We ran DFT-HSE06 on monoclinic AsBa4I5 in No. 12 (same cell size and shape as Pb4AsI5) and found that its theoretical band-gap energy is 1.80 eV.
We ran DFT-r2SCAN on the (100) surface of tetragonal Br2Cl4Cs2Ir in No. 139 (14.8-Å-thick slab) and found that its surface energy per unit area is 0.13 J/m2.